| compound | space group | case | theory | calculated bandgap [eV] |
|---|---|---|---|---|
| Ra2PaAs3 | C2/m, monoclinic | - | r2SCAN+rVV10 | 0.76 |
| MgScZr2 | Pmm2 | - | DFT (r2SCAN) | 0.00 |
| Ba4Ga2O7 | P21/c | - | hybrid DFT (HSE06) | 5.16 |
| BaAuMg2Si | I4mm | on the lattice of BaAuIn2Si | HSEsol | 0.00 |